Q: What does PET-MAD-S 1.6 (machine-learned potential) give for LiBeSb [P4/nmm]?
A: The conventional cell volume is 100.8 Å³, the number of formula units Z is 2 and the volume per atom is 16.80 Å³.

Q: What does DFT-PBEsol give for argyrodite Li₆PS₅Cl?
A: The conventional cell volume (Z = 4) is 1045 Å³.

Q: What does DFT (LDA) give for B2 LiHg?
A: The conventional cell volume (Z = 1) is 33.14 Å³ and the volume per atom is 16.57 Å³.

Task: estimate the DFT-HSE06 result for Cu₂GeO₃ [C2/m].
Answer: conventional cell volume (Z = 4) 297.1 Å³ and volume per atom 12.38 Å³

Task: estimate the DFT-PBEsol result for NbW₃ [P2/m].
Answer: conventional cell volume (4 atoms) 64.25 Å³

Task: estimate the DFT-PBEsol result for HfVAl₆ [P4/mmm].
Answer: conventional cell volume 125.3 Å³ and number of atoms in the cell 8

Task: estimate the DFT-PBE result for rock-salt TiN [Fm-3m].
Answer: conventional cell volume (Z = 4) 76.60 Å³

Q: What does DFT-r2SCAN give for Sc₆AsS₅ [C2/m]?
A: The conventional cell volume is 435.8 Å³, the number of formula units Z is 2 and the volume per atom is 18.16 Å³.

Q: What does vdW-DF-cx give for HfV₃Ga₂C₂ [P3m1]?
A: The conventional cell volume (8 atoms) is 101.3 Å³.

Task: estimate the DFT-r2SCAN result for BaCuSF [P4/nmm].
Answer: conventional cell volume 151.8 Å³ and number of atoms in the cell 8

Task: estimate the SevenNet-l3i5 (machine-learned potential) result for Ba₃HfTi₂O₉ [Amm2].
Answer: conventional cell volume 415.5 Å³ and number of formula units Z 2

Task: estimate the DFT-r2SCAN result for Cu₅Ni [P4/mmm].
Answer: conventional cell volume (Z = 1) 67.43 Å³

Q: What does DFT-r2SCAN give for K₂NaInF₆ [I4/m]?
A: The conventional cell volume is 308.2 Å³, the number of formula units Z is 2 and the volume per atom is 15.41 Å³.

Task: estimate the r2SCAN+rVV10 result for C₆HCl₄NO₂ [P1̄].
Answer: conventional cell volume (Z = 4) 873.0 Å³

Task: estimate the r2SCAN+U result for LuWO₄ [P2/c].
Answer: conventional cell volume 141.4 Å³, number of atoms in the cell 12 and volume per atom 11.78 Å³

Task: estimate the r2SCAN+U result for CsK2Mn3(P2O7)2Cl [P2/c].
Answer: conventional cell volume 765.5 Å³, number of atoms in the cell 50 and volume per atom 15.31 Å³

Q: What does r2SCAN+D3(BJ) give for Ag₂Au₂TeSe [Cmm2]?
A: The conventional cell volume (12 atoms) is 304.0 Å³.

Q: What does DFT-PBE give for LaScAl2O6 [R32]?
A: The conventional cell volume (hexagonal axes, Z = 3) is 314.3 Å³.

Q: What does DFT-PBEsol give for ordered Ga₀.₄Al₀.₆Sb [Imm2]?
A: The conventional cell volume (20 atoms) is 580.7 Å³.

Q: What does DFT-r2SCAN give for CsB₂C₄ [P6̄m2]?
A: The conventional cell volume (7 atoms) is 130.5 Å³.

Q: What does MACE-MPA-0 (machine-learned potential) give for Pb2ZrSnO6 [Pmm2]?
A: The conventional cell volume (Z = 1) is 148.0 Å³ and the volume per atom is 14.80 Å³.

Task: estimate the r2SCAN+rVV10 result for CuInBr4 [P-3].
Answer: conventional cell volume (Z = 6) 997.9 Å³

Q: What does MACE-MPA-0 (machine-learned potential) give for MnAuCoGe [F4̄3m]?
A: The conventional cell volume (16 atoms) is 233.7 Å³.

Task: estimate the DFT-PBEsol result for AuAg₂Cl₃ [Cmcm].
Answer: conventional cell volume (24 atoms) 509.8 Å³

Task: estimate the optB88-vdW result for Cs₂TiBrCl₅ [I4mm].
Answer: conventional cell volume (Z = 2) 543.3 Å³

Task: estimate the DFT-PBE result for Be₁₁Si₂B₆ [C222].
Answer: conventional cell volume (38 atoms) 309.3 Å³ and volume per atom 8.140 Å³

Q: What does MACE-MPA-0 (machine-learned potential) give for CsCuS [Cmcm]?
A: The conventional cell volume (12 atoms) is 477.3 Å³ and the volume per atom is 39.77 Å³.

Q: What does DFT-PBE give for Mn₃FeGe₄ [R3]?
A: The conventional cell volume (hexagonal axes, 24 atoms) is 319.4 Å³.

Task: estimate the BEEF-vdW result for RbAlF4 [P4/mmm].
Answer: conventional cell volume 90.56 Å³ and number of formula units Z 1

Q: What does DFT-PBEsol give for BaSrTi₂O₆ [Imm2]?
A: The conventional cell volume is 245.2 Å³ and the number of atoms in the cell is 20.

Q: What does PBE0 give for beta-NbPt₃?
A: The conventional cell volume is 247.7 Å³, the number of atoms in the cell is 16 and the volume per atom is 15.48 Å³.

Task: estimate the SevenNet-0+D3(BJ) (machine-learned potential) result for H₃PO₄ [Cm].
Answer: conventional cell volume (16 atoms) 150.6 Å³